Computed values

With r2SCAN+U, we obtain for Sr<sub>3</sub>CaV<sub>4</sub>O<sub>12</sub> [P2/m] a n(V 3d) per atom summed over filled states of 3.0, a normalized first moment of the occupied V 3d projected density of states about the VBM of -3.78 eV, a n(O 2p) per atom summed over filled states of 5.1 and a normalized first moment of the occupied O 2p projected density of states about the VBM of -3.66 eV.
Calculations on Y<sub>4</sub>RhIn<sub>12</sub> [Im-3m] with r²SCAN yield a n(Y 4d) per atom summed over filled states of 2.2, an occupied Y 4d band center relative to the Fermi level of -2.17 eV, a n(Rh 4d) per atom summed over filled states of 8.5, an occupied Rh 4d band center relative to the Fermi level of -2.44 eV, a n(In 5s) per atom summed over filled states of 1.1 and an occupied In 5s band center relative to the Fermi level of -5.69 eV.
With r2SCAN+rVV10, we obtain for KPb2Cl6 [P42/mnm] a n(K 3p) per atom summed over filled states of 6.0, an occupied K 3p band center relative to the Fermi level of -11.84 eV, a n(Pb 6s) per atom summed over filled states of 1.8, an occupied Pb 6s band center relative to the Fermi level of -6.29 eV, a n(Pb 6p) per atom summed over filled states of 1.3 and a n(Cl 3p) per atom summed over filled states of 5.5.
Calculations on GaPuF6 [Fm-3m] with r2SCAN+U yield a n(Pu 5f) per atom summed over filled states of 5.2, a normalized first moment of the occupied Pu 5f projected density of states about the VBM of -0.41 eV, a n(F 2p) per atom summed over filled states of 5.5 and a normalized first moment of the occupied F 2p projected density of states about the VBM of -5.24 eV.
With r²SCAN, we obtain for Al<sub>5</sub>C<sub>3</sub>N [P6<sub>3</sub>mc] a n(Al 3p) per atom summed over filled states of 1.2, a normalized first moment of the occupied Al 3p projected density of states about the VBM of -5.30 eV, a n(C 2p) per atom summed over filled states of 3.9, a normalized first moment of the occupied C 2p projected density of states about the VBM of -3.16 eV, a n(N 2p) per atom summed over filled states of 4.5 and a normalized first moment of the occupied N 2p projected density of states about the VBM of -4.51 eV.
Calculations on TiV<sub>3</sub>O<sub>8</sub> [P1] with r2SCAN+U yield a n(Ti 3d) per atom summed over filled states of 1.9, a normalized first moment of the occupied Ti 3d projected density of states about the VBM of -4.82 eV, a n(V 3d) per atom summed over filled states of 2.9, a normalized first moment of the occupied V 3d projected density of states about the VBM of -4.11 eV, a n(O 2p) per atom summed over filled states of 4.9 and a normalized first moment of the occupied O 2p projected density of states about the VBM of -4.44 eV.
With r²SCAN, we obtain for Hf<sub>4</sub>ZrZn [P4/mmm] a n(Hf 5d) per atom summed over filled states of 3.1, an occupied Hf 5d band center relative to the Fermi level of -1.65 eV, a n(Zr 4d) per atom summed over filled states of 3.1, an occupied Zr 4d band center relative to the Fermi level of -1.33 eV, a n(Zn 3d) per atom summed over filled states of 9.9 and an occupied Zn 3d band center relative to the Fermi level of -7.43 eV.
With r²SCAN, we obtain for BaCoAm<sub>2</sub>S<sub>5</sub> [I4/mcm] a n(Ba 5p) per atom summed over filled states of 6.0, an occupied Ba 5p band center relative to the Fermi level of -12.70 eV, a n(Co 3d) per atom summed over filled states of 7.4, an occupied Co 3d band center relative to the Fermi level of -2.76 eV, a n(Am 6d) per atom summed over filled states of 2.0 and a n(Am 5f) per atom summed over filled states of 6.5.
Calculations on TlCaTaS4 [P21/m] with r2SCAN+rVV10 yield a n(Tl 6s) per atom summed over filled states of 2.0, a normalized first moment of the occupied Tl 6s projected density of states about the VBM of -3.53 eV, a n(Tl 6p) per atom summed over filled states of 0.8, a n(Ta 5d) per atom summed over filled states of 3.7, a n(S 3p) per atom summed over filled states of 4.7 and a normalized first moment of the occupied S 3p projected density of states about the VBM of -1.70 eV.
With r²SCAN, we obtain for Mo<sub>12</sub>CoSi<sub>3</sub> [Pmmm] a n(Mo 4d) per atom summed over filled states of 5.3, an occupied Mo 4d band center relative to the Fermi level of -3.00 eV, a n(Co 3d) per atom summed over filled states of 7.6, an occupied Co 3d band center relative to the Fermi level of -2.55 eV, a n(Si 3p) per atom summed over filled states of 2.8 and an occupied Si 3p band center relative to the Fermi level of -4.35 eV.
With r²SCAN, we obtain for Y<sub>2</sub>ZnAl<sub>2</sub> [C2/m] a n(Y 4d) per atom summed over filled states of 2.1, an occupied Y 4d band center relative to the Fermi level of -1.61 eV, a n(Zn 3d) per atom summed over filled states of 9.9, an occupied Zn 3d band center relative to the Fermi level of -7.34 eV, a n(Al 3p) per atom summed over filled states of 2.6 and an occupied Al 3p band center relative to the Fermi level of -2.01 eV.
Calculations on C<sub>11</sub>H<sub>10</sub>N<sub>4</sub>O<sub>3</sub>S<sub>2</sub> [P-1] with r2SCAN+rVV10 yield a n(C 2p) per atom summed over filled states of 2.6, a normalized first moment of the occupied C 2p projected density of states about the VBM of -5.21 eV, a n(H 1s) per atom summed over filled states of 0.6, a normalized first moment of the occupied H 1s projected density of states about the VBM of -5.04 eV, a n(O 2p) per atom summed over filled states of 4.7 and a normalized first moment of the occupied O 2p projected density of states about the VBM of -4.20 eV.
Calculations on Co4ZnGe6 [I-42m] with r²SCAN yield a n(Ge 4p) per atom summed over filled states of 2.8 and an occupied Ge 4p band center relative to the Fermi level of -4.22 eV.
With r²SCAN, we obtain for Sc<sub>2</sub>Rh<sub>5</sub>GeSi<sub>2</sub> [P4/mbm] a n(Ge 4p) per atom summed over filled states of 2.8, an occupied Ge 4p band center relative to the Fermi level of -4.06 eV, a n(Si 3p) per atom summed over filled states of 2.7 and an occupied Si 3p band center relative to the Fermi level of -4.94 eV.
With r2SCAN+rVV10, we obtain for Ca<sub>2</sub>La<sub>4</sub>Bi<sub>3</sub>N<sub>2</sub> [I4/mmm] a n(Bi 6p) per atom summed over filled states of 4.1, an occupied Bi 6p band center relative to the Fermi level of -2.12 eV, a n(N 2p) per atom summed over filled states of 4.1 and an occupied N 2p band center relative to the Fermi level of -2.69 eV.
Calculations on C<sub>22</sub>H<sub>30</sub>N<sub>12</sub>NiO<sub>8</sub> [P-1] with r2SCAN+rVV10 yield a n(Ni 3d) per atom summed over filled states of 8.3, a normalized first moment of the occupied Ni 3d projected density of states about the VBM of -1.70 eV, a n(C 2p) per atom summed over filled states of 2.6, a normalized first moment of the occupied C 2p projected density of states about the VBM of -6.05 eV, a n(O 2p) per atom summed over filled states of 4.8 and a normalized first moment of the occupied O 2p projected density of states about the VBM of -4.73 eV.
With r2SCAN+rVV10, we obtain for stannous sulfide (SnS) [Amm2] a n(Sn 5s) per atom summed over filled states of 1.7, an occupied Sn 5s band center relative to the Fermi level of -6.30 eV, a n(Sn 5p) per atom summed over filled states of 1.8, a n(S 3p) per atom summed over filled states of 4.6 and an occupied S 3p band center relative to the Fermi level of -3.57 eV.
Calculations on CsUTe<sub>2</sub>Cl [P2<sub>1</sub>/m] with r2SCAN+rVV10 yield a n(Cs 5p) per atom summed over filled states of 6.0, a normalized first moment of the occupied Cs 5p projected density of states about the VBM of -8.35 eV, a n(U 6d) per atom summed over filled states of 2.3, a n(U 5f) per atom summed over filled states of 2.9, a normalized first moment of the occupied U 5f projected density of states about the VBM of -0.53 eV and a n(Te 5s) per atom summed over filled states of 1.7.
With r²SCAN, we obtain for HfZr<sub>2</sub>Rh<sub>2</sub>CuAl<sub>3</sub> [Amm2] a n(Hf 5d) per atom summed over filled states of 2.9, an occupied Hf 5d band center relative to the Fermi level of -2.71 eV, a n(Zr 4d) per atom summed over filled states of 3.0, an occupied Zr 4d band center relative to the Fermi level of -2.53 eV, a n(Rh 4d) per atom summed over filled states of 8.3 and an occupied Rh 4d band center relative to the Fermi level of -3.10 eV.
Calculations on La3Zn2As6 [C2/m] with r²SCAN yield a n(La 5d) per atom summed over filled states of 2.0, a n(La 4f) per atom summed over filled states of 0.2, an occupied La 4f band center relative to the Fermi level of -1.87 eV, a n(Zn 3d) per atom summed over filled states of 10, an occupied Zn 3d band center relative to the Fermi level of -7.67 eV and a n(As 4s) per atom summed over filled states of 1.6.
With r²SCAN, we obtain for La2ScRh4Sn3 [P-4m2] a n(Rh 4d) per atom summed over filled states of 8.5, an occupied Rh 4d band center relative to the Fermi level of -2.42 eV, a n(Sn 5s) per atom summed over filled states of 1.3, an occupied Sn 5s band center relative to the Fermi level of -7.98 eV, a n(Sn 5p) per atom summed over filled states of 2.7 and an occupied Sn 5p band center relative to the Fermi level of -2.96 eV.
With r2SCAN+rVV10, we obtain for Rb<sub>2</sub>KBiBr<sub>6</sub> [P2<sub>1</sub>/c] a n(Bi 6p) per atom summed over filled states of 2.0, a n(Br 4p) per atom summed over filled states of 5.6 and a normalized first moment of the occupied Br 4p projected density of states about the VBM of -1.05 eV.
Calculations on KZnBP2O8 [C2/c] with r²SCAN yield a n(K 3p) per atom summed over filled states of 6.0, a normalized first moment of the occupied K 3p projected density of states about the VBM of -10.88 eV, a n(Zn 3d) per atom summed over filled states of 9.9, a normalized first moment of the occupied Zn 3d projected density of states about the VBM of -3.62 eV, a n(B 2p) per atom summed over filled states of 1.1 and a normalized first moment of the occupied B 2p projected density of states about the VBM of -6.78 eV.
Calculations on Ba<sub>2</sub>Eu<sub>2</sub>BiSbO [I4mm] with r2SCAN+rVV10 yield a n(Bi 6s) per atom summed over filled states of 1.7, an occupied Bi 6s band center relative to the Fermi level of -10.64 eV, a n(Bi 6p) per atom summed over filled states of 4.3, an occupied Bi 6p band center relative to the Fermi level of -2.13 eV, a n(Sb 5s) per atom summed over filled states of 1.6 and an occupied Sb 5s band center relative to the Fermi level of -9.07 eV.
With r²SCAN, we obtain for Ba<sub>2</sub>Pt<sub>3</sub>AuGe<sub>4</sub> [P-4m2] a n(Ge 4s) per atom summed over filled states of 1.6, an occupied Ge 4s band center relative to the Fermi level of -8.59 eV, a n(Ge 4p) per atom summed over filled states of 3.0 and an occupied Ge 4p band center relative to the Fermi level of -3.27 eV.
Calculations on NaCrTi2O6 [C2/c] with r2SCAN+U yield a n(Cr 3d) per atom summed over filled states of 4.1, a normalized first moment of the occupied Cr 3d projected density of states about the VBM of -2.08 eV, a n(Ti 3d) per atom summed over filled states of 2.0, a normalized first moment of the occupied Ti 3d projected density of states about the VBM of -3.76 eV, a n(O 2p) per atom summed over filled states of 5.0 and a normalized first moment of the occupied O 2p projected density of states about the VBM of -3.11 eV.
With r²SCAN, we obtain for Ba<sub>3</sub>Pt<sub>2</sub> [P-3m1] a n(Ba 5p) per atom summed over filled states of 6.0, an occupied Ba 5p band center relative to the Fermi level of -14.05 eV, a n(Pt 5d) per atom summed over filled states of 9.5 and an occupied Pt 5d band center relative to the Fermi level of -2.69 eV.
Calculations on Co<sub>3</sub>Pt<sub>2</sub>Ga<sub>8</sub> [Cmmm] with r²SCAN yield a n(Co 3d) per atom summed over filled states of 8.0, an occupied Co 3d band center relative to the Fermi level of -1.64 eV, a n(Pt 5d) per atom summed over filled states of 9.0, an occupied Pt 5d band center relative to the Fermi level of -4.11 eV, a n(Ga 4s) per atom summed over filled states of 1.1 and an occupied Ga 4s band center relative to the Fermi level of -7.16 eV.
With r2SCAN+rVV10, we obtain for rubidium potassium magnesium bromide (RbK2MgBr5) [Immm] a n(Rb 4p) per atom summed over filled states of 6.0, a normalized first moment of the occupied Rb 4p projected density of states about the VBM of -9.48 eV, a n(K 3p) per atom summed over filled states of 6.0, a normalized first moment of the occupied K 3p projected density of states about the VBM of -12.05 eV, a n(Br 4p) per atom summed over filled states of 5.8 and a normalized first moment of the occupied Br 4p projected density of states about the VBM of -1.20 eV.
With r²SCAN, we obtain for Sc<sub>3</sub>RhInGa<sub>2</sub>Ge<sub>2</sub> [Amm2] a n(Sc 3d) per atom summed over filled states of 1.9, an occupied Sc 3d band center relative to the Fermi level of -2.35 eV, a n(Rh 4d) per atom summed over filled states of 8.4, an occupied Rh 4d band center relative to the Fermi level of -3.10 eV, a n(In 5s) per atom summed over filled states of 1.0 and an occupied In 5s band center relative to the Fermi level of -6.96 eV.
Calculations on SrCu<sub>2</sub>Se<sub>2</sub> [I4/mmm] with r²SCAN yield a n(Cu 3d) per atom summed over filled states of 9.8, a normalized first moment of the occupied Cu 3d projected density of states about the VBM of -2.07 eV, a n(Se 4p) per atom summed over filled states of 5.2 and a normalized first moment of the occupied Se 4p projected density of states about the VBM of -3.67 eV.
Calculations on Ag2CuSnSe3S [Cm, monoclinic] with r2SCAN+rVV10 yield a n(Ag 4d) per atom summed over filled states of 9.8, an occupied Ag 4d band center relative to the Fermi level of -3.69 eV, a n(Cu 3d) per atom summed over filled states of 9.6, an occupied Cu 3d band center relative to the Fermi level of -2.11 eV, a n(Sn 5s) per atom summed over filled states of 1.3 and an occupied Sn 5s band center relative to the Fermi level of -8.32 eV.